DFT (r2SCAN) predicts that Li2In5 [P4/mbm] has an energy above hull of 24 meV/atom, a cohesive energy of 2.37 eV/atom, a states at Fermi level of 0.36 per eV per atom, an unenhanced Sommerfeld coefficient of 6.02 mJ/(mol K²) and a density of 6.11 g/cm³.
DFT (r2SCAN) gives ScHfAs2 [R-3m] an energy above hull of 11 meV/atom, a cohesive energy of 5.41 eV/atom, a states at Fermi level of 0.39 per eV per atom, an unenhanced Sommerfeld coefficient of 3.68 mJ/(mol K²), a density of 7.75 g/cm³ and a formation energy with spin-orbit coupling of -1.372 eV/atom.
DFT (r2SCAN) predicts that CrB-type ThPt has an energy above hull of 0.0 meV/atom, a cohesive energy of 7.12 eV/atom, a states at Fermi level of 0.61 per eV per atom, an unenhanced Sommerfeld coefficient of 2.88 mJ/(mol K²), a density of 14.37 g/cm³ and a formation energy with spin-orbit coupling of -1.311 eV/atom.
DFT (r2SCAN) gives Ca4Pd2Al3 [C2/m] an energy above hull of 59 meV/atom, a cohesive energy of 3.56 eV/atom, a states at Fermi level of 0.53 per eV per atom, an unenhanced Sommerfeld coefficient of 11.25 mJ/(mol K²) and a density of 3.42 g/cm³.